Calculated properties

| Formula | Symmetry | Functional | Strontium electric field gradient (V_zz) [×10²¹ V/m²] | η of the EFG at Sr | Absolute value of eQV_zz/h at the strontium nucleus [MHz] | Frequency of the uppermost Sr NQR line [MHz] | Indium electric field gradient (V_zz) [×10²¹ V/m²] | η of the EFG at In |
|---|---|---|---|---|---|---|---|---|
| Sr2InRhO6 (strontium indium rhodium oxide) | P21/c, No. 14 | r²SCAN | -5.06 | 0.27 | 37.3 | 6.18 | 5.62 | 0.28 |